Simulation summary

When monoclinic C$_{14}$H$_{16}$O$_{2}$ in P2$_{1}$, monoclinic is calculated with r2SCAN+rVV10, the atomic volume is 8 Å^3/atom. When perovskite potassium metatantalate (+3.6% shear deformation between [001] and [110]) is calculated with GLLB-SC, the calculated band-gap energy is 4.4 eV. In the lab, unstrained KTaO3 (perovskite, Pm-3m) shows a band gap of 3.5 eV. When monoclinic FeP$_{2}$Pt in P2$_{1}$/m, monoclinic (with the lattice vectors of RuFeP$_{2}$) is calculated with PBEsol+DMFT, the max. long-lived d moment (PM state) is 0.239 Bohr magnetons, the largest unscreened (instantaneous) d-shell local moment is 1.601 Bohr magnetons and the quasiparticle mass enhancement is 1.252. When Cu2AuAl2 in C2/m is calculated with r2SCAN, the lightness in the CIE L*a*b* color space is 84, the a* value is 0.00, the CIELAB b* (+ yellow, − blue) is 1 and the CIELAB chroma is 1. We ran DD-r2SCANH with spin-orbit coupling on Zn3BeS4 in I-42m and found that its calculated band-gap energy is 4.6 eV. When tetragonal As$_{4}$BeSn$_{2}$Zn in I$\bar{4}$2m, tetragonal is calculated with r2SCAN, the atomic volume is 24 Å^3/atom. We ran r2SCAN+rVV10 with HSE06 band edges on I41/a SrWO4(001) on P2/c Lu2WO6(100) and found that its valence band offset of SrWO$_{4}$ with respect to Lu$_{2}$WO$_{6}$ is -0.505 eV and its conduction band offset of SrWO$_{4}$ with respect to Lu$_{2}$WO$_{6}$ is 0.702 eV. We ran r2SCAN shifted to the HSE06 gap on monoclinic LaSbO$_{4}$ (lanthanum orthoantimonate) in P2$_{1}$/c, monoclinic and found that its RI (long-wavelength limit) is 1.89, its ε$_{inf}$ is 3.55, its refractive index at a wavelength of 589 nm is 1.91, its Δn(λ → ∞) is 0.035, its birefringence at 589 nm is 0.036 and its V$_{d}$ is 44.